formula & symmetry & system & method & remark & defect formation energy at the valence band maximum (q = +1) [eV] & defect formation energy at the valence band maximum (q = -1) [eV] \\
\hline
MgZnSeS & P3m1 & F on Se's site, in the growth that favours it most & r2SCAN with HSE06 band edges & further charges may be stable & -1.21 & 4.29 \\